Computed values

Formula & Space group & Method & Result \\
\hline
Zn3CaO4 & Amm2 & WC & unit cell volume (Z = 2) 218.3 Å³ \\
KAu2 & Imma & r2SCAN+SOC & cell volume V (12 atoms) 299.4 Å³ \\
AlN & F-43m & PBE & conventional cell volume (Z = 4) 85.25 Å³ \\
chalcopyrite AgInSe2 & I-42d & WC & cell volume (16 atoms) 450.0 Å³ \\
Nb3CaLiO6 & P-6c2 & r2SCAN & cell volume 253.2 Å³; number of formula units Z 2 \\
Cs3KMn2F12 & P-4m2 & PBE+U & cell volume V 363.4 Å³; number of formula units Z 1 \\
Ag2BaO2 & I41/amd & r2SCANh & unit cell volume (Z = 4) 369.6 Å³ \\
Ni3Nb2Mg & P4/mmm & r2SCAN & unit cell volume 83.36 Å³; number of formula units Z 1; volume per atom 13.89 Å³ \\
Nb2Sn2O7 & C2 & r2SCAN & unit-cell volume (Z = 4) 624.4 Å³ \\
CrHf4 & I4/m & r2SCAN & unit-cell volume (10 atoms) 200.3 Å³ \\
FeB-type HfSi & Pnma & PBEsol & conventional cell volume 134.2 Å³; number of formula units Z 4; volume per atom 16.78 Å³ \\
CoSc2 & I4/mcm & PBEsol & unit-cell volume 214.2 Å³; number of atoms in the cell 12 \\
scheelite ZrGeO4 & - & PBE & volume of the conventional unit cell (24 atoms) 257.7 Å³ \\
Ag9Ba & C2/m & PBEsol & cell volume (20 atoms) 440.2 Å³ \\
Ni2Ca5Sb & I4/mcm & PBE & unit-cell volume (32 atoms) 867.5 Å³ \\
GdRuSi & P4/nmm & r2SCAN & cell volume (6 atoms) 117.7 Å³; volume per atom 19.62 Å³ \\
Re2NbS3Se3 & P3m1 & rev-vdW-DF2 & cell volume 171.7 Å³; number of atoms in the cell 9 \\
Pt3STe4Se & R3 & HSE06+D3(BJ) & volume of the unit cell (hexagonal axes) 575.2 Å³; number of atoms in the cell 27 \\
V2RuO6 & P21/c & r2SCAN+U & unit-cell volume 181.4 Å³; number of formula units Z 2; volume per atom 10.08 Å³ \\
Tl3Ca3SeS2Cl3 & Cm & rVV10 & unit cell volume (24 atoms) 686.1 Å³ \\
GaMg3P & Pm-3m & PBEsol & volume of the unit cell 113.4 Å³; number of formula units Z 1 \\
GaCaSb2 & Pmc21 & r2SCAN & conventional cell volume 949.8 Å³; number of formula units Z 8 \\
TlGeSe & R-3m & r2SCAN+rVV10 & unit-cell volume (hexagonal axes, 18 atoms) 505.4 Å³ \\
LuLaSe2F2 & Amm2 & PBEsol & cell volume V (Z = 2) 277.7 Å³; volume per atom 23.14 Å³ \\
Ni3Sn4 & R-3m & PBEsol & cell volume (hexagonal axes, Z = 3) 376.8 Å³ \\
Hf2ZrSb & Cmcm & r2SCAN & volume of the conventional unit cell 360.5 Å³; number of formula units Z 4 \\
ZnCdSe2 & P3m1 & PBEsol & unit-cell volume 101.2 Å³; number of formula units Z 1 \\
ordered GeS0.6Te0.4 & I4/mmm & SevenNet-0 (machine-learned potential) & conventional cell volume 467.5 Å³; number of atoms in the cell 20 \\
InAlB2P4 & I-42m & HSE06 & cell volume V 266.4 Å³; number of formula units Z 2 \\
AuKO2 & Pmmm & r2SCAN+rVV10 & unit cell volume (Z = 1) 61.52 Å³ \\
Hf4Te5S3 & Cm & rVV10 & unit cell volume 687.7 Å³; number of atoms in the cell 24; volume per atom 28.65 Å³ \\
Ru2TaMg & Fm-3m & r2SCAN & unit-cell volume (Z = 4) 241.1 Å³ \\